{"compound": "Ba(O₂)Cl", "space_group": "No. 115", "method": "r2SCAN", "remark": "not an altermagnet", "current spin polarization P (maximized over direction) [%]": 0.00, "maximal altermagnetic spin-splitting energy [eV]": 0.00, "average altermagnetic spin splitting [eV]": 0.000}
{"compound": "Sr₂Ru₂O₇", "space_group": "No. 227", "method": "r2SCAN", "remark": "not an altermagnet", "current spin polarization P (maximized over direction) [%]": 0.00, "maximal altermagnetic spin-splitting energy [eV]": 0.00, "average altermagnetic spin splitting [eV]": 0.000}